r2SCAN run on ScNi2Sn3 [I4/mmm] finished: L* (CIELAB colour) = 78, CIELAB a* (+ red, − green) = 2, yellowness (b*) = 2, C* = 3
r2SCAN run on Ti-Mn-Ru compound Ti2MnRu [Fm-3m] finished: L* (CIELAB colour) = 78, CIELAB a* (+ red, − green) = 0.00, yellowness (b*) = -1, C* = 1
r2SCAN run on Ta-Ni-Rh compound TaNi2Rh [Amm2] finished: L* (CIELAB colour) = 82, CIELAB a* (+ red, − green) = -1, yellowness (b*) = 1, C* = 1
r2SCAN run on NiPtSb4 (nickel platinum antimonide) [P2/m] finished: L* (CIELAB colour) = 81, CIELAB a* (+ red, − green) = 1, yellowness (b*) = -3, C* = 3
r2SCAN run on Ca-Cu-Al compound Ca2Cu3Al2 [C2/m] finished: L* (CIELAB colour) = 80, CIELAB a* (+ red, − green) = 1, yellowness (b*) = 6, C* = 7
r2SCAN run on GdPt4In [F-43m] finished: L* (CIELAB colour) = 81, CIELAB a* (+ red, − green) = -5, yellowness (b*) = 3, C* = 6
r2SCAN run on NbB [Pnma] finished: L* (CIELAB colour) = 77, CIELAB a* (+ red, − green) = 2, yellowness (b*) = 4, C* = 4
r2SCAN run on Au6SnSb (gold tin antimonide) [I4/mmm] finished: L* (CIELAB colour) = 86, CIELAB a* (+ red, − green) = -1, yellowness (b*) = 1, C* = 2